Computed values

Task: estimate the r²SCAN+SOC result for SrTe2 (I4/mcm) (remark: The undoped crystal's own electrons and holes change the coefficient by 10 μV/K or more up to 10¹⁸ per cm³ at 600 K and up to 10¹⁹ at 900 K, and the second set's often at heavier doping and lower temperature too. Those values, of which some even have their sign reversed, hang on the gap, and on giving electrons and holes the same relaxation time. r2SCAN usually makes a gap too narrow. HSE06 gives these bands a gap of 0.84 eV).
Answer: intrinsic electrical conductivity divided by the relaxation time at 300 K 0.00025 ×10¹⁸ per Ω m s, intrinsic electrical conductivity divided by the relaxation time at 600 K 0.089 ×10¹⁸ per Ω m s and intrinsic electrical conductivity divided by the relaxation time at 900 K 0.80 ×10¹⁸ per Ω m s

Task: estimate the HSE06+SOC result for HgAg₂SiS₄ (I4̄2m).
Answer: σaa/τ at zero doping and T = 900 K 0.00071 ×10¹⁸ per Ω m s and intrinsic electrical conductivity in the c direction divided by the relaxation time at 900 K 0.00038 ×10¹⁸ per Ω m s

Q: What does HSE06+SOC give for orthorhombic Ca₂Si (Pnma)?
A: The σaa/τ at zero doping and T = 600 K is 0.0054 ×10¹⁸ per Ω m s, the σaa/τ at zero doping and T = 900 K is 0.099 ×10¹⁸ per Ω m s, the σbb/τ at zero doping and T = 600 K is 0.0061 ×10¹⁸ per Ω m s, the σbb/τ at zero doping and T = 900 K is 0.11 ×10¹⁸ per Ω m s, the intrinsic electrical conductivity in the c direction divided by the relaxation time at 600 K is 0.0022 ×10¹⁸ per Ω m s and the intrinsic electrical conductivity in the c direction divided by the relaxation time at 900 K is 0.049 ×10¹⁸ per Ω m s.

Task: estimate the r²SCAN+SOC result for Bi₂TmO₄Br (P4/mmm).
Answer: intrinsic electrical conductivity divided by the relaxation time at 900 K 0.00022 ×10¹⁸ per Ω m s